Calculations on BL MnGeTe₃ with r2SCAN+rVV10 yield a perpendicular interlayer spring constant per unit area (k_⊥) of 46.4 GPa/nm, an interlayer sliding stiffness of 9.3 GPa/nm and an interlayer distance between facing atomic planes of 3.288 Å.